Calculated properties

| Formula | Space group | Case | Functional | Remark | Result |
|---|---|---|---|---|---|
| monoclinic Hf₂Ta₃VC₄ | C2 | - | MS-B86bl | - | near-Fermi-level density of states (DOS, window half-width ≈ 0.4 eV) 0.327 states/eV per atom; energy of mixing ΔE_mix (reference states: HfV₂C₂ and HfTa₂C₂, both in space group Immm) 17.09 meV atom⁻¹ |
| Ba3SnN | Pm-3m | Ge substituting for Sn, 1 in 8 | DFT-HSE06 | - | near-Fermi-level density of states (DOS, window half-width ≈ 0.4 eV) 1.058 states/eV per atom |
| cubic Ni₃Ga₇ | Im3̄m | - | r2SCAN+rVV10 | - | near-Fermi-level density of states (DOS, window half-width ≈ 0.4 eV) 0.243 states/eV per atom |
| Ge5Se7 | C2/m | - | r2SCAN+rVV10 | doubtful | near-Fermi-level density of states (DOS, window half-width ≈ 0.4 eV) 0.253 states/eV per atom |
| hexagonal La₃HfBi₅ | P6₃/mcm | - | HISS | - | near-Fermi-level density of states (DOS, window half-width ≈ 0.4 eV) 0.265 states/eV per atom |
| TaNbAgS4 | - | sheet | HSE12s+SOC | - | near-Fermi-level density of states (DOS, window half-width ≈ 0.4 eV) 0.325 states/eV per atom |
| Ta4VW | Pmmm | 1 + 1 superlattice | r2SCAN+D3(BJ)-ATM | - | near-Fermi-level density of states (DOS, window half-width ≈ 0.4 eV) 1.178 states/eV per atom |
| orthorhombic ordered Pd₂AgZn₀.₅Hg₀.₅ | Pmmm | (3,3) superlattice | DFT-HSE06 | - | near-Fermi-level density of states (DOS, window half-width ≈ 0.4 eV) 0.189 states/eV per atom |